With PET-OMAD-S (machine-learned potential), we obtain for wurtzite GaP (P63mc) a volume of the unit cell (Z = 2) of 80.42 Å³.
With r2SCAN, we obtain for KLi₃PbO₄ (No. 2) a volume of the unit cell (18 atoms) of 221.2 Å³.
Calculations on face-centered cubic Al with r2SCAN yield a volume of the unit cell of 63.64 Å³ and a number of atoms in the cell of 4.
With r2SCAN, we obtain for Pt₅In₃ (No. 160) a volume of the unit cell (hexagonal axes) of 2252 Å³ and a number of atoms in the cell of 120.
With HSE06, we obtain for Ba₂InO₃F (No. 129) a volume of the unit cell of 242.8 Å³ and a number of atoms in the cell of 14.
With MACE-MPA-0+D3(BJ) (machine-learned potential), we obtain for CdCl₂ (No. 166) a volume of the unit cell (hexagonal axes) of 222.7 Å³ and a number of atoms in the cell of 9.
With PBEsol, we obtain for Li₈HfO₆ (No. 148) a volume of the unit cell (hexagonal axes, Z = 3) of 393.1 Å³.
Calculations on cubic GeTe (Fm-3m) with PW91 yield a volume of the unit cell (8 atoms) of 218.2 Å³.